Calculated properties

1. AlGa2As3 (space group #44), (010) surface, 18.3 Å thick layer: revTPSS (remark: doubtful: it includes the strain energy of another functional's geometry) surface energy 0.59 J/m2
2. PdPtSi2 (space group Pmn21), (100) surface, 5.4 Å film: GGA-PBE surface energy 1.35 J/m2
3. TaAlB4 (space group P6/mmm), (0001) surface: r²SCAN surface energy 1.32 J/m2
4. palladium diantimonide (space group #15), (001) surface, 12.0 Å thick layer: GGA-PBEsol surface energy 0.79 J/m2
5. potassium acid fluoride (space group #58), (001) surface: r2SCAN+rVV10 surface energy 0.30 J/m2
6. copper(II) sulphide (space group #186), (10-12) surface: r²SCAN surface energy 0.54 J/m2
7. PdSrAs (space group #194), (10-12) surface: r²SCAN surface energy 0.81 J/m2
8. elemental manganese (space group #225), (001) surface, 3.5 Å thick layer: GGA-PBE (remark: doubtful) surface energy 3.31 J/m2
9. LiPt (space group P-6m2), (11-20) surface, 4.1 Å film: MACE-MPA-0 (machine-learned potential) surface energy 1.51 J/m2
10. GaCsS2-mC16, (001) surface, 5.5 Å thick layer: vdW-DF-cx (remark: doubtful: it includes the strain energy of another functional's geometry) surface energy 0.44 J/m2
11. MoVO2 (space group #164), (10-10) surface, 7.1 Å thick layer: GGA-PBE (remark: doubtful: the cells may differ in a second way, such as a distortion that only some of them made, so their differences needn't come from the stated change) surface energy 0.29 J/m2
12. ordered Cd0.5Zn0.5Te (space group #122), (110) surface, 4.5 Å thick layer: PET-OMAD-S (machine-learned potential) surface energy 0.25 J/m2
13. Y2CO (space group #166), (10-10) surface, 6.0 Å thick layer: GGA-PBEsol surface energy 2.19 J/m2
14. Bi4PO4Cl (space group #12), (010) surface, 7.8 Å thick layer: SevenNet-l3i5 (machine-learned potential) surface energy 0.42 J/m2
15. CuTi (space group #187), (11-20) surface, 4.0 Å thick layer: EAM (force field) surface energy 1.70 J/m2
16. PbMgI4 (space group P-3m1), (01-12) surface: r2SCAN+rVV10 surface energy 0.23 J/m2